[HISS] Mn3Pb (Pm-3m) (remark: not the ground state): unit-cell volume = 83.40 Å³, number of formula units Z = 1
[DFT-PBEsol] Ag2GaInTe4 (I-4): unit-cell volume (16 atoms) = 502.3 Å³, volume per atom = 31.39 Å³
[rev-vdW-DF2] Bi2Po3 (R-3m): unit-cell volume (hexagonal axes) = 553.4 Å³, number of formula units Z = 3
[vdW-DF-cx] rhombohedral bismuth telluride (R-3m): unit-cell volume (hexagonal axes, Z = 3) = 509.1 Å³